Calculated properties

Task: estimate the r2SCAN+D4 result for trigonal SbTeCl (space group P3m1, #156).
Answer: average volume per atom 31.5 Å³/atom